With r²SCAN, we obtain for AgLaTe2 (No. 113) a volume of the unit cell of 270.0 Å³ and a number of atoms in the cell of 8.

With r²SCAN, we obtain for Li4Sc3InTe8 (No. 12) a volume of the unit cell of 835.9 Å³, a number of atoms in the cell of 32 and a volume per atom of 26.12 Å³.

With r²SCAN, we obtain for WRu (No. 227) a volume of the unit cell (Z = 16) of 473.0 Å³.

With r²SCAN, we obtain for Ga3Al2P2Sb3 (No. 8) a volume of the unit cell of 503.6 Å³ and a number of formula units Z of 2.

With r²SCAN, we obtain for ScNi3 (No. 221) a volume of the unit cell (Z = 1) of 49.56 Å³.

Calculations on antimony(III) sulfide (No. 166) with PBE+D3(BJ) yield a volume of the unit cell (hexagonal axes) of 354.1 Å³ and a number of atoms in the cell of 15.

With r2SCAN+U+rVV10, we obtain for Rb2MnHCl6 (No. 139) a volume of the unit cell of 490.0 Å³, a number of atoms in the cell of 20 and a volume per atom of 24.50 Å³.

Calculations on ordered LaTiHf0.5Zr0.5Pt2 (No. 21) with OFR2 yield a volume of the unit cell of 432.2 Å³, a number of atoms in the cell of 20 and a volume per atom of 21.61 Å³.

With SevenNet-0 (machine-learned potential), we obtain for Li2AgSn2 (No. 141) a volume of the unit cell of 432.3 Å³ and a number of atoms in the cell of 20.

With PBEsol, we obtain for WInO4 (Cmmm) a volume of the unit cell (Z = 2) of 144.3 Å³.

Calculations on GeSi3 (P-4m2) with MACE-MPA-0 (machine-learned potential) yield a volume of the unit cell of 84.28 Å³ and a number of formula units Z of 1.

Calculations on IrRh2P3I5Cl (No. 8) with vdW-DF2 yield a volume of the unit cell of 676.0 Å³ and a number of atoms in the cell of 24.

With PET-MAD-S 1.6 (machine-learned potential), we obtain for YAlN2 (C2/m) a volume of the unit cell of 188.0 Å³ and a number of formula units Z of 4.

With r²SCAN, we obtain for Pb2ZnNpS5 (No. 36) a volume of the unit cell (Z = 4) of 873.7 Å³.

With r2SCAN+U, we obtain for CrTi23O48 (No. 1) a volume of the unit cell of 858.2 Å³ and a number of atoms in the cell of 72.

With PBEsol, we obtain for CsK2I3 (No. 164) a volume of the unit cell of 281.8 Å³ and a number of formula units Z of 1.